crystal & space group & system & method & remark & result \\
\hline
ScNbCo$_4$ & F$\bar{4}$3m & +2% (110) biaxial strain & DFT (r2SCAN) & - & lowest ω$_{opt}$(Γ) (< 0 if imaginary) 68.99 cm-1 \\
CsAgHfF$_6$ & P312 & shear strain of +2.25% between the [1$\bar{1}$00] and [11$\bar{2}$0] directions & DFT (r2SCAN) & - & lowest ω$_{opt}$(Γ) (< 0 if imaginary) 19.27 cm-1 \\
HfIrCuSn & I$\bar{4}$m2 & - & DFT-PBEsol & - & lowest ω$_{opt}$(Γ) (< 0 if imaginary) 90.24 cm-1 \\
HfFe$_5$ & F$\bar{4}$3m & +3.6% axial strain in the [110] direction & DFT-PBEsol & - & lowest ω$_{opt}$(Γ) (< 0 if imaginary) 148.3 cm-1 \\
MnGaGe & P4/nmm & shear strain of +2.25% between the [110] and [001] directions & hybrid DFT (HSE06) & - & lowest ω$_{opt}$(Γ) (< 0 if imaginary) 81.34 cm-1 \\
VSe & P63/mmc & - & DFT (r2SCAN) & not the ground state & lowest ω$_{opt}$(Γ) (< 0 if imaginary) 149.3 cm-1 \\
LiAuH$_2$ & R$\bar{3}$m & -1% axial strain in the [11$\bar{2}$0] direction & MACE-MPA-0 (machine-learned potential) & - & lowest ω$_{opt}$(Γ) (< 0 if imaginary) 219.4 cm-1 \\
rocksalt ZrN & Fm$\bar{3}$m & -0.8% (111) biaxial strain & MACE-MPA-0 (machine-learned potential) & - & lowest ω$_{opt}$(Γ) (< 0 if imaginary) 419.4 cm-1 \\
GeSiCSn & Cc & pressure: 5 GPa & PET-MAD-S 1.6+D3(BJ) (machine-learned potential) & - & lowest ω$_{opt}$(Γ) (< 0 if imaginary) 105.4 cm-1 \\
Ta2Li & P21/m & at 20 GPa & DFT-PBEsol & - & lowest ω$_{opt}$(Γ) (< 0 if imaginary) 68.27 cm-1 \\
CsSrH3 & Pm-3m & +1% uniaxial strain along [001] & DFT-PBEsol & - & lowest ω$_{opt}$(Γ) (< 0 if imaginary) 62.49 cm-1; one-third of the trace of the high-frequency dielectric tensor 3.435; isotropically averaged refractive index n(λ → ∞) 1.853; birefringence (n$_e$ − n$_o$) 0.002 \\
MoV$_2$S$_6$ & R$\bar{3}$ & lattice parameters set to MoSn$_2$S$_6$ values & rVV10 & - & lowest ω$_{opt}$(Γ) (< 0 if imaginary) -104.0 cm-1 \\